Simulation summary

wurtzite Si<sub>0.5</sub>Ge<sub>0.5</sub> (P6<sub>3</sub>mc) by r²SCAN+rVV10 -> unit-cell volume (4 atoms) 85.11 Å³
Ti5MoSi2 (P-4m2) by PET-OMat-S (machine-learned potential) -> conventional cell volume (Z = 1) 122.4 Å³, volume per atom 15.30 Å³